Simulation summary

We ran r²SCAN+rVV10 on monolayer MoSSe (S side down) on ZrSiSe and found that its unrelaxed work of separation is 0.297 J/m², its spacing is 3.339 Å, its work function of the contact is 4.918 eV and its change of vacuum level on adding the sheet is -0.601 eV.
When phosphorene monolayer in contact with TiS2 is calculated with r²SCAN+rVV10, the unrelaxed work of separation is 0.323 J/m², the spacing is 3.25 Å, the work function of the contact is 5.89 eV and the change of vacuum level on adding the sheet is -0.649 eV.
We ran r²SCAN+rVV10 on MoSSe monolayer (S side down) in contact with Tl(0001) and found that its unrelaxed work of separation is 0.515 J/m², its spacing is 3.04 Å, its work function of the contact is 3.58 eV and its change of vacuum level on adding the sheet is 0.310 eV.
When ZrS3 monolayer in contact with As(01-12) is calculated with r²SCAN+rVV10, the unrelaxed work of separation is 0.336 J/m², the spacing is 3.289 Å, the work function of the contact is 4.458 eV and the change of vacuum level on adding the sheet is 0.345 eV.
We ran r²SCAN+rVV10 on monolayer MoSSe (S side down) on Mo(100) (remark: the sheet didn't stay whole) and found that its unrelaxed work of separation is 2.927 J/m², its spacing is 2.041 Å, its work function of the contact is 3.908 eV and its change of vacuum level on adding the sheet is 0.375 eV.
When monolayer PbI2 on Bi(01-12) is calculated with r²SCAN+rVV10, the unrelaxed work of separation is 0.226 J/m², the spacing is 3.79 Å, the work function of the contact is 4.17 eV and the change of vacuum level on adding the sheet is -0.0972 eV.
When GeSe monolayer in contact with Re(10-10) is calculated with r²SCAN+rVV10 (remark: the sheet didn't stay whole), the unrelaxed work of separation is 3.979 J/m², the spacing is 1.833 Å, the work function of the contact is 4.814 eV and the change of vacuum level on adding the sheet is -0.519 eV.
When MoSi2N4 monolayer in contact with In(001) is calculated with r²SCAN+rVV10, the unrelaxed work of separation is 0.294 J/m², the spacing is 3.544 Å, the work function of the contact is 4.050 eV and the change of vacuum level on adding the sheet is -0.290 eV.
When MoSe2 monolayer in contact with Rh(111) is calculated with r²SCAN+rVV10, the unrelaxed work of separation is 1.48 J/m², the spacing is 2.33 Å, the work function of the contact is 5.18 eV and the change of vacuum level on adding the sheet is -0.507 eV.
When Bi2Se3 monolayer in contact with Ru(10-10) is calculated with r²SCAN+rVV10 (remark: the sheet didn't stay whole), the unrelaxed work of separation is 4.235 J/m², the spacing is 1.667 Å, the work function of the contact is 4.876 eV and the change of vacuum level on adding the sheet is 0.271 eV.
We ran r²SCAN+rVV10 on TiS3 monolayer in contact with IrO2(110) (remark: the sheet didn't stay whole) and found that its unrelaxed work of separation is 1.27 J/m², its spacing is 1.99 Å, its work function of the contact is 6.00 eV and its change of vacuum level on adding the sheet is -1.15 eV.
We ran r²SCAN+rVV10 on monolayer ZrS3 on ZrC(100) and found that its unrelaxed work of separation is 0.571 J/m², its spacing is 3.077 Å, its work function of the contact is 4.055 eV and its change of vacuum level on adding the sheet is 0.647 eV.
We ran r²SCAN+rVV10 on α-In2Se3 monolayer (tetrahedral In down) in contact with In(001) and found that its unrelaxed work of separation is 0.303 J/m², its spacing is 3.336 Å, its work function of the contact is 3.997 eV and its change of vacuum level on adding the sheet is 1.470 eV.
We ran r²SCAN+rVV10 on InSe monolayer in contact with W(100) (remark: the sheet didn't stay whole) and found that its unrelaxed work of separation is 5.108 J/m², its spacing is 1.802 Å, its work function of the contact is 4.231 eV and its change of vacuum level on adding the sheet is 0.913 eV.
We ran r²SCAN+rVV10 on monolayer GaSe on Rh(100) and found that its unrelaxed work of separation is 1.312 J/m², its spacing is 2.251 Å, its work function of the contact is 5.190 eV and its change of vacuum level on adding the sheet is -0.772 eV.
When α-In2Se3 monolayer (octahedral In down) in contact with Nb2CS2 is calculated with r²SCAN+rVV10, the unrelaxed work of separation is 0.264 J/m², the spacing is 3.30 Å, the work function of the contact is 5.90 eV and the change of vacuum level on adding the sheet is -1.49 eV.